Computed values

La4Ni2Ga5 (P2/m)
functional: r2SCAN
imaginary part of the interband dielectric function at 0.5 eV: 77
imaginary part of the interband dielectric function at 0.75 eV: 51
imaginary part of the interband dielectric function at 1 eV: 36
imaginary part of the interband dielectric function at 1.25 eV: 28
imaginary part of the interband dielectric function at 1.5 eV: 25
imaginary part of the interband dielectric function at 2 eV: 22

Mn4Co8GaSi3 (R-3m), neutral Co vacancy defect (VCo) (site 4 of 4), pure-element reservoirs, 48-atom supercell
functional: PBEsol
formation energy E_f: 1.11 eV